Calculated properties

## P63/mmc Zr(10-11) on Pnnm InS(101)
r2SCAN+rVV10 results
minimum distance across the interface d_min: 2.52 Å
interfacial dipole energy: -0.48 eV

## Er (0001) (P6_3/mmc)/WS2 (0001) (P6_3/mmc)
r2SCAN+rVV10 results
minimum distance across the interface d_min: 2.69 Å
interfacial dipole energy: -1.21 eV

## Zr5Ge3 (10-10) (P6_3/mcm)/YPtSb (110) (F-43m)
r2SCAN+rVV10 results
minimum distance across the interface d_min: 2.71 Å
interfacial dipole energy: -0.199 eV

## Im-3m Cs(111) on Pnma SrZnO2(001)
r2SCAN+rVV10 results
minimum distance across the interface d_min: 2.74 Å
interfacial dipole energy: -0.82 eV

## W2B (001) (I4/mcm)/PbSb2O6 (10-12) (P-31m)
r2SCAN+rVV10 results
minimum distance across the interface d_min: 2.00 Å
interfacial dipole energy: 0.93 eV

## Fddd TiSi2(111) on I4/mcm BaTe2(100)
r2SCAN+rVV10 results
minimum distance across the interface d_min: 2.58 Å
interfacial dipole energy: 0.288 eV

## Lu2WO6 (100) (P2/c)/BeSe (110) (F-43m)
r2SCAN+rVV10 results
minimum distance across the interface d_min: 1.53 Å

## Ir (100) (Fm-3m)/CoCr2O4 (100) (Fd-3m)
r2SCAN+rVV10 results
minimum distance across the interface d_min: 1.99 Å
interfacial dipole energy: 0.811 eV

## NbAs (001) (I4_1md)/CaZn2As2 (0001) (P-3m1)
r2SCAN+rVV10 results
minimum distance across the interface d_min: 2.57 Å

## PtAl (100) (P2_13)/GeTe (100) (Fm-3m)
r2SCAN+rVV10 results
minimum distance across the interface d_min: 2.54 Å
interfacial dipole energy: 0.17 eV

## ScNi2 (100) (Fd-3m)/La2O2S (0001) (P-3m1)
r2SCAN+rVV10 results
minimum distance across the interface d_min: 1.95 Å
interfacial dipole energy: 1.88 eV

## Co2MnGe (110) (Fm-3m)/GaP (110) (F-43m)
r2SCAN+rVV10 results
minimum distance across the interface d_min: 2.18 Å
interfacial dipole energy: 0.39 eV

## MgTi2O5 (110) (Cmcm)/Bi12GeO20 (100) (I23)
r2SCAN+rVV10 results
minimum distance across the interface d_min: 1.90 Å

## BaTiSi3O9 (0001) (P-6c2)/ScPO4 (100) (I4_1/amd)
r2SCAN+rVV10 results
minimum distance across the interface d_min: 1.68 Å
interfacial dipole energy: 0.25 eV

## FeAs2 (010) (Pnnm)/SiO2 (10-10) (P3_221)
r2SCAN+rVV10 results
minimum distance across the interface d_min: 1.94 Å

## ZrIr3 (111) (Pm-3m)/Se (10-10) (P3_121)
r2SCAN+rVV10 results
minimum distance across the interface d_min: 2.36 Å
interfacial dipole energy: -0.47 eV